First-principles data

When Mn2Co4SiP [P4/mmm] is calculated with r2SCAN, the maximum local moment m_max is 3.23 μB, the saturation magnetic polarisation Js is 1.47 T, the Fermi-level spin polarization magnitude is 100 % and the E(lowest non-FM order) − E(FM) is 216 meV per magnetic atom.

When monoclinic BaNiC [P21/m, #11] is calculated with r2SCAN, the maximum local moment m_max is 0.08 μB, the saturation magnetic polarisation Js is 0.04 T and the Fermi-level spin polarization magnitude is 6 %.

When Ti4Au2Al3 [I4/mmm] is calculated with r2SCAN (remark: the magnetic order is undecided), the maximum local moment m_max is 0.67 μB, the saturation magnetic polarisation Js is 0.00 T, the Fermi-level spin polarization magnitude is 0.00 % and the E(lowest non-FM order) − E(FM) is -1 meV per magnetic atom.

When BaTiO [P2] is calculated with r2SCAN (remark: the magnetic order is undecided), the maximum local moment m_max is 0.18 μB, the saturation magnetic polarisation Js is 0.02 T, the Fermi-level spin polarization magnitude is 1 % and the E(lowest non-FM order) − E(FM) is -3 meV per magnetic atom.

When orthorhombic ZnInMoO4 [Imma, #74] is calculated with r²SCAN+U, the maximum local moment m_max is 1.76 μB and the E(lowest non-FM order) − E(FM) is -125 meV per magnetic atom.

When KPb12MoS14 [R-3] is calculated with r2SCAN (remark: the magnetic order is undecided), the maximum local moment m_max is 2.08 μB, the saturation magnetic polarisation Js is 0.05 T and the E(lowest non-FM order) − E(FM) is 1 meV per magnetic atom.

We ran r2SCAN on orthorhombic CrNiSi [Cmcm, #63] and found that its maximum local moment m_max is 3.05 μB, its saturation magnetic polarisation Js is 0.00 T, its Fermi-level spin polarization magnitude is 0.00 % and its E(lowest non-FM order) − E(FM) is -350.3 meV per magnetic atom.

We ran r²SCANh on cubic Sc6Nb2C7 [Fm-3m, #225] (remark: the magnetic order is undecided) and found that its maximum local moment m_max is 0.03 μB and its saturation magnetic polarisation Js is 0.05 T.

When Ta5Co24 [I-43m] is calculated with r2SCAN, the maximum local moment m_max is 1.78 μB, the saturation magnetic polarisation Js is 1.31 T, the Fermi-level spin polarization magnitude is 40 % and the E(lowest non-FM order) − E(FM) is 118 meV per magnetic atom.

We ran r2SCAN on rhombohedral Y2Zr2N3 [R-3m, #166] and found that its maximum local moment m_max is 0.09 μB, its saturation magnetic polarisation Js is 0.00 T, its Fermi-level spin polarization magnitude is 0.00 % and its E(lowest non-FM order) − E(FM) is -11 meV per magnetic atom.

We ran r²SCAN+U on olivine MgFeSiO4 and found that its maximum local moment m_max is 3.46 μB, its saturation magnetic polarisation Js is 0.00 T and its E(lowest non-FM order) − E(FM) is -13 meV per magnetic atom.

We ran r2SCAN on monoclinic Ti5S8 [C2/m, #12] (remark: the magnetic order is undecided) and found that its maximum local moment m_max is 0.20 μB, its saturation magnetic polarisation Js is 0.00 T, its Fermi-level spin polarization magnitude is 0.00 % and its E(lowest non-FM order) − E(FM) is -2 meV per magnetic atom.

We ran r²SCAN+rVV10 on cubic MgCr2Se4 [Fd-3m, #227] and found that its maximum local moment m_max is 2.94 μB, its saturation magnetic polarisation Js is 0.46 T and its E(lowest non-FM order) − E(FM) is 14 meV per magnetic atom.

When monoclinic Ca2Mn2C3 [C2/m, #12] is calculated with r2SCAN, the maximum local moment m_max is 1.30 μB, the saturation magnetic polarisation Js is 0.00 T, the Fermi-level spin polarization magnitude is 0.00 % and the E(lowest non-FM order) − E(FM) is -11 meV per magnetic atom.